Calculated properties

crystal	space group	system	measured	functional	remark	result
zinc-blende GaN	F-43m	-	-	HSE06	doubtful: it includes the strain energy of another functional's geometry	energy difference ΔE with respect to the wurtzite phase 8.84 meV per atom
germanium monosulfide	P4/m	-	GeS (Pnma): cohesive energy 715 kJ/mol (heats of formation); GeS (amorphous): density 3.31 g/cm³ (freshly precipitated powder)	r2SCAN+rVV10	-	convex hull distance ΔE_hull 105 meV per atom; energy of cohesion 3.76 eV per atom; crystal density 3.47 g/cc
YRh2Sn	P4/mmm	-	-	r2SCAN	-	resistivity–mean free path product along the worst axis 27.5 ×10⁻¹⁶ Ω m²
K2PtTeSe	Imm2	-	-	r2SCAN+rVV10	-	splitting of the top two valence bands 0.28 eV
ThRh4B4	P42/nmc	(001) slab, terminated by Th over Rh2B2 and, on the other side, terminated by Rh2B2 over Rh2B2	-	r2SCAN	-	γ_avg 1.70 J/m²; azimuthally averaged mean surface stress (tensile > 0) 2.1 N/m
C18H15BrO3	P21	-	-	r2SCAN+rVV10	-	number of electrons in occupied 4p states per Br atom 5.0; bromine 4p band centre (filled states only, valence band top at zero) -2.49 eV
BaLa2S4	Pnma	at 600 K	-	r2SCAN+rVV10	-	median MFP of heat-carrying phonons 11 nm; v_median of heat-carrying phonons 2.2 km s⁻¹; median relaxation time τ of the heat carriers 5.1 ps
Ba2AgTe4	P-4m2	-	-	r2SCAN+rVV10	-	unscreened Drude plasma energy 4.32 eV; smallest principal Drude plasma energy ħω_p 0.59 eV; lowest plasmon energy 2.19 eV; photon-energy span of the clear window above the plasmon 0.17 eV; solar energy absorption of an opaque layer 49 %; luminous transmittance of a 10 nm thick film 90 %
K2PmDyS4	P2/m	-	-	r2SCAN+rVV10 shifted to the HSE06 gap	4f levels left out	lowest photon energy with direct absorption coefficient α_dir ≥ 1 μm⁻¹ 3.69 eV; calculated excess of the optical onset over the energy gap 0.55 eV; lowest photon energy with direct absorption coefficient α_dir ≥ 10 μm⁻¹ 3.84 eV; optical absorption coefficient for vertical transitions at a wavelength of 589 nm 0.00 per μm; ideal PCE at 0.5 μm absorber thickness (direct transitions only) 0.7 %
ScHfSi2	Amm2	-	-	the RPA on formation and cohesion (on r2SCAN's orbitals)	-	energy of formation from the elements within the RPA -0.75 eV per atom; RPA atomization energy per atom 5.55 eV per atom
ordered Sc2In0.5Al0.5	P-6m2	-	-	r2SCAN	-	net spin moment 0.29 μB per atom
catamarcaite Cu6GeWS8	-	(10-10) slab, terminated by half a plane of Cu4S4 over CuWS2	-	r2SCAN	-	surface energy γ 0.43 J/m²